Crystal, Space group, Method, Harmonic heat capacity at 298 K by a learned potential [J/(mol K)]
NbGe3, P-1, "PET-MAD, harmonic, at constant volume, on a structure that the potential relaxed and DFT didn't", 93.6